{"formula": "rhombohedral intermetallic AlPt₂Zn₂Ga₂", "sg": "R-3m", "xc": "PBEsol", "cell volume V (hexagonal axes) [Å³]": 320.7, "number of atoms in the cell": 21}
{"formula": "Mg4Zn4SeTe7", "sg": "Pmm2", "xc": "PET-OMat-S (machine-learned potential)", "cell volume V [Å³]": 498.4, "number of formula units Z": 1, "volume per atom [Å³]": 31.15}
{"formula": "hexagonal AlTe (aluminum telluride)", "sg": "P6₃/mmc", "xc": "rev-vdW-DF2", "cell volume V (Z = 2) [Å³]": 101.4}
{"formula": "orthorhombic intermetallic AgSn₄", "sg": "Ccce", "xc": "PBEsol", "cell volume V [Å³]": 499.1, "number of atoms in the cell": 20, "volume per atom [Å³]": 24.96}
{"formula": "monoclinic ordered In₀.₇₅Ga₀.₂₅P₀.₇₅As₀.₂₅", "sg": "Pm", "xc": "N12-SX", "cell volume V (8 atoms) [Å³]": 197.5}
{"formula": "tetragonal HgBa₂CoO₄ (mercury barium cobalt oxide)", "sg": "P4/mmm", "xc": "PBEsol", "cell volume V [Å³]": 139.6, "number of atoms in the cell": 8}
{"formula": "hexagonal CN₂Zr₃", "sg": "P-6m2", "xc": "PET-OMat-S (machine-learned potential)", "cell volume V [Å³]": 149.7, "number of atoms in the cell": 12}
{"formula": "hexagonal Cu₃Ge₂SiTi₃", "sg": "P-62m", "xc": "PET-OMat-S (machine-learned potential)", "cell volume V (Z = 1) [Å³]": 129.4}
{"formula": "tetragonal KNi₂Te₂ (potassium nickel telluride)", "sg": "I4/mmm", "xc": "LDA", "cell volume V [Å³]": 218.2, "number of formula units Z": 2}
{"formula": "hexagonal As₂Ba₃Bi", "sg": "P-62m", "xc": "HSE06", "cell volume V (Z = 2) [Å³]": 471.0}
{"formula": "hexagonal InAlO₃ (indium aluminum oxide)", "sg": "P6₃/mmc", "xc": "PBEsol", "cell volume V (Z = 2) [Å³]": 109.5}
{"formula": "tetragonal Hg₃BeF₄ (mercury beryllium fluoride)", "sg": "I-4", "xc": "optB86b-vdW", "cell volume V [Å³]": 317.0, "number of atoms in the cell": 16}